First-principles data

At the HSE06 hybrid DFT level, the Li_Hg defect in rhombohedral As4Ga4HgSe (R3m, rhombohedral) shows a trap level Et − Ev (-/0) of 0.02 eV and a trap depth Ec − Et (-/0) of 0.96 eV.